DFT (r2SCAN) run on Mg2Sn5 (Pmmn) finished: energy above the convex hull = 155 meV per atom, crystal binding energy relative to isolated atoms = 2.77 eV/atom, D(E_F) = 0.43 per eV per atom, bare Sommerfeld coefficient = 7.00 mJ/(mol K²), crystallographic density D_x = 5.93 g/cm³, E_form (SOC) = 0.045 eV/atom